Simulation summary

monoclinic ZrPdGe4 [P2/m] | PET-OMat-S (machine-learned potential) | unit cell volume: 114.6 Å³ | number of atoms in the cell: 6
cubic MgSc2Al [Fm-3m] | rSCAN | unit cell volume (16 atoms): 332.3 Å³
triclinic C12H12Cl4CuN2 [P-1] | BEEF-vdW | unit cell volume: 395.8 Å³ | number of formula units Z: 1
trigonal ordered AlP0.5As0.5 [P3m1] | DFT (PBEsol) | unit cell volume (4 atoms): 86.60 Å³